r2SCAN run on Y3CuAu2 [P-3m1, no. 164] finished: electrons per atom (filled shells, Y 4d) = 2.2, band centre from the Fermi level (filled shells, Y 4d) = -2.39 eV, electrons per atom (filled shells, Cu 3d) = 9.7, band centre from the Fermi level (filled shells, Cu 3d) = -2.97 eV, electrons per atom (filled shells, Au 5d) = 9.6, band centre from the Fermi level (filled shells, Au 5d) = -5.14 eV
r2SCAN+U run on LaFeO4 [I41/amd, no. 141] finished: electrons per atom (filled shells, O 2p) = 4.7, band centre from the valence band top (filled shells, O 2p) = -2.93 eV
r2SCAN run on AgAs2O6 [C2/m, no. 12] finished: electrons per atom (filled shells, O 2p) = 4.9, band centre from the valence band top (filled shells, O 2p) = -3.52 eV
r2SCAN+U run on Li2SrCoO4 [I-42m, no. 121] finished: electrons per atom (filled shells, Co 3d) = 6.7, band centre from the valence band top (filled shells, Co 3d) = -5.04 eV, electrons per atom (filled shells, O 2p) = 5.2, band centre from the valence band top (filled shells, O 2p) = -1.90 eV
r2SCAN run on Sc2ZrNiCu2Ga3 [Amm2, no. 38] finished: electrons per atom (filled shells, Sc 3d) = 1.9, band centre from the Fermi level (filled shells, Sc 3d) = -1.99 eV, electrons per atom (filled shells, Zr 4d) = 3.1, band centre from the Fermi level (filled shells, Zr 4d) = -2.17 eV, electrons per atom (filled shells, Ni 3d) = 8.9, band centre from the Fermi level (filled shells, Ni 3d) = -2.07 eV
r2SCAN run on Pt9AgIn2 [P4/mmm, no. 123] finished: electrons per atom (filled shells, In 5p) = 2.1, band centre from the Fermi level (filled shells, In 5p) = -4.80 eV
r2SCAN run on MnCu3Au12 [P4/mmm, no. 123] finished: electrons per atom (filled shells, Mn 3d) = 5.4, band centre from the Fermi level (filled shells, Mn 3d) = -3.77 eV, electrons per atom (filled shells, Cu 3d) = 9.8, band centre from the Fermi level (filled shells, Cu 3d) = -2.29 eV, electrons per atom (filled shells, Au 5d) = 9.7, band centre from the Fermi level (filled shells, Au 5d) = -4.70 eV
r2SCAN+rVV10 run on Ba4GaI2Br [P2/m] finished: electrons per atom (filled shells, I 5p) = 5.7, band centre from the Fermi level (filled shells, I 5p) = -5.22 eV, electrons per atom (filled shells, Br 4p) = 5.8, band centre from the Fermi level (filled shells, Br 4p) = -6.04 eV
r2SCAN+U run on Ba2UMoO6 [Fm-3m] finished: electrons per atom (filled shells, Ba 5p) = 5.9, band centre from the valence band top (filled shells, Ba 5p) = -12.82 eV, electrons per atom (filled shells, U 6d) = 1.7, band centre from the valence band top (filled shells, U 6d) = -4.62 eV, electrons per atom (filled shells, U 5f) = 2.6, band centre from the valence band top (filled shells, U 5f) = -2.27 eV
r2SCAN run on La2Ir4SnGe3 [P-4m2, no. 115] finished: electrons per atom (filled shells, La 5d) = 2.1, band centre from the Fermi level (filled shells, La 5d) = -2.84 eV, electrons per atom (filled shells, La 4f) = 0.2, band centre from the Fermi level (filled shells, La 4f) = -1.94 eV, electrons per atom (filled shells, Ir 5d) = 8.1, band centre from the Fermi level (filled shells, Ir 5d) = -2.89 eV
r2SCAN run on TlPb4Sb3O13 [R3m, no. 160] finished: electrons per atom (filled shells, Pb 6p) = 1.0, band centre from the valence band top (filled shells, Pb 6p) = -2.92 eV, electrons per atom (filled shells, Sb 5s) = 0.7, band centre from the valence band top (filled shells, Sb 5s) = -8.24 eV, electrons per atom (filled shells, Sb 5p) = 1.1, band centre from the valence band top (filled shells, Sb 5p) = -4.84 eV
r2SCAN run on Ag4Au2Ga [Cmmm] finished: electrons per atom (filled shells, Ga 4p) = 2.6, band centre from the Fermi level (filled shells, Ga 4p) = -3.97 eV
r2SCAN run on Sr2Cu3Ge5 [Ibam, no. 72] finished: electrons per atom (filled shells, Cu 3d) = 9.7, band centre from the Fermi level (filled shells, Cu 3d) = -3.43 eV, electrons per atom (filled shells, Ge 4s) = 1.6, band centre from the Fermi level (filled shells, Ge 4s) = -8.54 eV, electrons per atom (filled shells, Ge 4p) = 3.2, band centre from the Fermi level (filled shells, Ge 4p) = -3.20 eV
r2SCAN+U run on double perovskite Ca2CrSbO6 finished: electrons per atom (filled shells, Cr 3d) = 4.1, band centre from the valence band top (filled shells, Cr 3d) = -2.35 eV, electrons per atom (filled shells, Sb 5s) = 0.6, band centre from the valence band top (filled shells, Sb 5s) = -8.76 eV, electrons per atom (filled shells, Sb 5p) = 1.1, band centre from the valence band top (filled shells, Sb 5p) = -5.59 eV
r2SCAN+rVV10 run on LiCaBrCl2 [P21/m, no. 11] finished: electrons per atom (filled shells, Br 4p) = 5.7, band centre from the valence band top (filled shells, Br 4p) = -1.07 eV, electrons per atom (filled shells, Cl 3p) = 5.8, band centre from the valence band top (filled shells, Cl 3p) = -1.46 eV
r2SCAN+rVV10 run on La5Si5I3 [C2/m, no. 12] finished: electrons per atom (filled shells, La 5d) = 2.2, band centre from the Fermi level (filled shells, La 5d) = -2.70 eV, electrons per atom (filled shells, La 4f) = 0.2, band centre from the Fermi level (filled shells, La 4f) = -2.09 eV, electrons per atom (filled shells, Si 3p) = 2.8, band centre from the Fermi level (filled shells, Si 3p) = -2.90 eV
r2SCAN run on CaIr3Ga2 [P6/mmm, no. 191] finished: electrons per atom (filled shells, Ir 5d) = 8.2, band centre from the Fermi level (filled shells, Ir 5d) = -2.53 eV, electrons per atom (filled shells, Ga 4s) = 1.2, band centre from the Fermi level (filled shells, Ga 4s) = -7.38 eV, electrons per atom (filled shells, Ga 4p) = 2.3, band centre from the Fermi level (filled shells, Ga 4p) = -3.92 eV
r2SCAN+U run on Sr4MnRuO8 [P4/mmm, no. 123] finished: electrons per atom (filled shells, Mn 3d) = 4.8, band centre from the Fermi level (filled shells, Mn 3d) = -4.70 eV, electrons per atom (filled shells, Ru 4d) = 5.8, band centre from the Fermi level (filled shells, Ru 4d) = -4.50 eV, electrons per atom (filled shells, O 2p) = 5.1, band centre from the Fermi level (filled shells, O 2p) = -3.45 eV
r2SCAN run on YTaON2 [Pnma, no. 62] finished: electrons per atom (filled shells, N 2p) = 4.2, band centre from the valence band top (filled shells, N 2p) = -2.40 eV
r2SCAN run on Pd4Sn3Si [Pm, no. 6] finished: electrons per atom (filled shells, Si 3p) = 2.6, band centre from the Fermi level (filled shells, Si 3p) = -3.95 eV
r2SCAN+rVV10 run on CsLaHgCl6 [P-31c, no. 163] finished: electrons per atom (filled shells, Cs 5p) = 6.0, band centre from the valence band top (filled shells, Cs 5p) = -5.88 eV, electrons per atom (filled shells, La 5d) = 1.5, electrons per atom (filled shells, La 4f) = 0.2, band centre from the valence band top (filled shells, La 4f) = -0.90 eV, electrons per atom (filled shells, Hg 5d) = 10
r2SCAN run on Y5Mg8Cu5 [Pmma] finished: electrons per atom (filled shells, Y 4d) = 2.4, band centre from the Fermi level (filled shells, Y 4d) = -1.62 eV, electrons per atom (filled shells, Cu 3d) = 9.8, band centre from the Fermi level (filled shells, Cu 3d) = -3.18 eV
r2SCAN run on MgIrCuSn [F-43m, no. 216] finished: electrons per atom (filled shells, Ir 5d) = 8.5, band centre from the Fermi level (filled shells, Ir 5d) = -2.70 eV, electrons per atom (filled shells, Cu 3d) = 9.8, band centre from the Fermi level (filled shells, Cu 3d) = -3.49 eV, electrons per atom (filled shells, Sn 5s) = 1.4, band centre from the Fermi level (filled shells, Sn 5s) = -8.85 eV
r2SCAN run on Nb6MnRu5 [Immm, no. 71] finished: electrons per atom (filled shells, Nb 4d) = 4.1, band centre from the Fermi level (filled shells, Nb 4d) = -3.19 eV, electrons per atom (filled shells, Mn 3d) = 5.8, band centre from the Fermi level (filled shells, Mn 3d) = -2.07 eV, electrons per atom (filled shells, Ru 4d) = 7.2, band centre from the Fermi level (filled shells, Ru 4d) = -3.42 eV